Simulation summary

CoPtIrO6 (P-31c), at 600 K by r²SCAN+U -> κ$_{L}$ ∥ a (within one 100 nm grain) 4.8 W m-1 K-1, κ$_{L}$ along b in a single 100 nm grain 4.8 W m-1 K-1, c-axis κ$_{ph}$ within one 100 nm crystallite 2.5 W m-1 K-1